First-principles data

r²SCAN gives NaBeSb in P63/mmc (at 600 K) a median group velocity of heat-carrying phonons along the direction of lowest thermal conductivity of 1.7 km s⁻¹ and a median lifetime of heat-carrying phonons along the direction of lowest thermal conductivity of 4.9 ps.